TiFeSbO6 (P42nm), at T = 600 K by r2SCAN+U → cubic forces at classical thermal displacements percent of harmonic 20, four phonon percent of heat carrying phonons scattering 7, tunnelling percent of conductivity 14
Rb4LaCe3S8 (R-3m), at 300 K by r2SCAN+rVV10 → cubic forces at classical thermal displacements percent of harmonic 19, four phonon percent of heat carrying phonons scattering 8